Calculations on amorphous In80W20 oxide with r2SCAN+rVV10 (remark: a learned potential made the glass; this method failed its lab check; its conductivities tend to be low) yield an Allen-Feldman thermal conductivity at 600 K of 0.737 W/(m K). With r²SCAN, we obtain for Y3Mg3ZnGa2 (space group P-62m) (remark: metallic, and in good metals electrons carry most of the heat) a Pugh's ratio B/G of 1.53, a compressional wave velocity of 5.13 km/s, a sound velocity vT (shear mode) of 3.03 km/s, an average elastic wave velocity vm of 3.36 km/s, a T_Debye of 355 K and a minimum lattice contribution to the thermal conductivity of 0.78 W/(m K). Calculations on Fe2PtAu (space group Pmmm) with r²SCAN yield an elastic shear modulus of 76.8 GPa, a modulus of elasticity of 202 GPa, a transverse contraction ratio of 0.31, a mass density of 14.5 g cm⁻³, an inverse volume compressibility of 179 GPa and a universal anisotropy factor AU of 0.96. Calculations on Ag2SiS3 (space group Cmc2_1) with r²SCAN yield a minimum Si–S interatomic distance of 2.08 angstrom and a minimum Ag–S interatomic distance of 2.51 angstrom. With r2SCAN + SOC, we obtain for LaCrWO6 (space group P-31c) a W orbital moment for magnetization along the c axis of -0.010 μ_B, a m_orb(Cr) for M ∥ [1 −1 0] of -0.026 μ_B and a m_orb(W) for M ∥ [1 −1 0] of -0.006 μ_B. With r2SCAN+rVV10, we obtain for tetragonal SnO2(110) with a rhombohedral SrNiF6(10-10) overlayer an ideal work of separation (W_sep) of 0.666 J m⁻², a shortest interatomic distance across the interface of 2.12 angstrom and a dipole potential step across the interface of -0.415 eV. Calculations on Ba2LaSbO6 (space group Fm-3m) with MACE-MPA-0 (machine-learned potential) yield a lowest zone-center optical phonon frequency (negative if imaginary) of -104.6 1/cm. With rev-vdW-DF2, we obtain for In4Ga2Te3Se3 (space group P3m1) (under biaxial strain of +2.4% in the (0001) plane, other dimensions fixed) an E(ε) − E(0) of 7.718 meV per atom and a ⟨σ∥⟩ (tension positive) of 1.716 GPa. Calculations on Mn4Fe3Se8 (space group P-3m1) (double counting: fixed, bands: pbesol, kelvin: 600) with PBEsol+DMFT at 600 K with a fixed double counting, paramagnetic yield a DMFT gap in the paramagnetic phase of 0.0 eV, a largest persistent on-site moment along one axis in the paramagnetic DMFT solution of 4.18 μ_B and a largest equal-time local moment along one axis in DMFT of 4.26 μ_B. Calculations on LiAg4Sb (space group Cmmm) with r²SCAN yield a formation energy per atom of -0.1 eV/atom. With r2SCAN+U, we obtain for NiPtO4 (space group Cmmm) a per-atom electron population of the occupied Ni(3d) states of 8.1, a centroid of the occupied Ni 3d PDOS (EF = 0) of -3.22 eV, a per-atom electron population of the occupied Pt(5d) states of 7.2, a centroid of the occupied Pt 5d PDOS (EF = 0) of -4.95 eV, a per-atom electron population of the occupied O(2p) states of 4.9 and a centroid of the occupied O 2p PDOS (EF = 0) of -3.63 eV. With r²SCAN, we obtain for GaAlO3 (space group R32) an αa (300 K) of 5.9 ×10⁻⁶ K⁻¹, an αb (300 K) of 5.9 ×10⁻⁶ K⁻¹ and an axial thermal expansivity αc at 300 K of 7.3 ×10⁻⁶ K⁻¹. With r²SCAN, we obtain for Zr16Co2As17 (space group R-3m) an elastic shear modulus of 71 GPa and a modulus of elasticity of 179 GPa. With r2SCAN+rVV10 shifted to the HSE06 gap, we obtain for AgS2O6Cl2 (space group P-1) a n∞ of 1.81, an electronic contribution to the dielectric constant of 3.26, a real part of the complex refractive index at 589 nm of 2.41, a Δn (long-wavelength limit) of 0.289, a refractive-index anisotropy at 589 nm of 1.429 and a direct absorption edge (α = 1 μm⁻¹) of 2.18 eV. Calculations on α-SrSiO3 (space group C2/c) (T/K = 600) with r²SCAN yield a median MFP of heat-carrying phonons of 14 nm, a median vg of heat-carrying phonons of 3.1 km/s and a median heat-carrier lifetime of 3.3 ps. Calculations on CoRhSn4 (space group I4/mcm) with r²SCAN yield a net magnetic moment μ of 0.0 μ_B/atom. Calculations on MnAuZn4 (space group P6/mmm) with r²SCAN yield a DOS(EF) (with SOC) of 0.26 per eV per atom. With HSE06, we obtain for RuAl3 (100) (space group P4_2/mnm) (9.7 Å thick film) a computed bandgap of 0.0 eV. With r2SCAN with HSE06 band edges, we obtain for lithium on the calcium site in Ca2B6O11 (space group P2_1/c) (4e site at (0.42, 0.16, 0.64), most favorable growth conditions for the defect) (remark: further charges may be stable) an energy of defect formation with the Fermi level at the gap centre of -0.53 eV. Calculations on YCoFeSi2 (space group I-4m2) with PET-OMat-S (machine-learned potential) yield a formation energy per atom of -0.8 eV/atom. Calculations on FeGaIrO6 (space group P-31c) (at 300 K) with r2SCAN+U yield a median MFP of heat-carrying phonons of 37 nm, a median vg of heat-carrying phonons of 3.1 km/s and a median heat-carrier lifetime of 9.6 ps. Calculations on PtGeF6 (space group Fm-3m) with r²SCAN yield a maximum local magnetic moment of 1.36 μ_B, a saturation magnetic polarisation Js of 0.00 T and an energy by which FM order is favored over the best competing order of -47 meV per magnetic atom. Calculations on Na2PaS3 (space group C2/m) with r²SCAN yield a ΔE_hull of 0.0 meV per atom, a cohesive energy (E_coh) of 4.66 eV/atom, a mass density of 4.36 g cm⁻³ and an energy of formation including the spin-orbit interaction of -1.757 eV/atom. With r²SCAN, we obtain for Zr2Co2Zn (space group Immm) a Zr-site Vzz of 1.97 ×10²¹ V/m², a zirconium electric field gradient (EFG) asymmetry parameter of 0.39, an absolute value of eQV_zz/h at the zirconium nucleus of 8.38 MHz, a highest-frequency Zr NQR line of 2.44 MHz, a Co-site Vzz of -0.92 ×10²¹ V/m² and a cobalt electric field gradient (EFG) asymmetry parameter of 0.94.